DFT results

| crystal | symmetry | system | theory | theoretical widest gap near the Fermi level [eV] | theoretical gap between filled and empty levels [eV] |
|---|---|---|---|---|---|
| SrAg6F8 | R-3 | - | hybrid DFT (HSE06) | 2.301 | 2.301 |
| trigonal ScIn2AlN4 | #156 | neutral interstitial indium, supercell of 32 atoms | DFT (PBEsol) | 0.341 | 0.000 |